Simulation summary

With r²SCAN+rVV10, we obtain for CuIn5Se4S4 in #111 (for T = 300 K) a 50% thermal conductivity accumulation frequency at 100 nm grain size of 41 cm-1 and a 90% thermal conductivity accumulation frequency at 100 nm grain size of 75 cm-1.
With r2SCAN, we obtain for ScIn(PO4)2 in #119 (for T = 300 K) a 50% thermal conductivity accumulation frequency at 100 nm grain size of 107 cm-1 and a 90% thermal conductivity accumulation frequency at 100 nm grain size of 298 cm-1.
With r2SCAN, we obtain for CaSeO4 in Cmce (at 300 K) a 50% thermal conductivity accumulation frequency at 100 nm grain size of 71 cm-1 and a 90% thermal conductivity accumulation frequency at 100 nm grain size of 197 cm-1.